ordered Hf0.25Zr0.75N (P4/mmm) by PET-OMat-S (machine-learned potential) → Hill-averaged shear modulus GH 130.0 GPa, E_Hill 330.5 GPa, single-crystal elastic constant C11 405.4 GPa, single-crystal elastic constant C12 200.9 GPa, single-crystal elastic constant C13 113.2 GPa, single-crystal elastic constant C33 496.3 GPa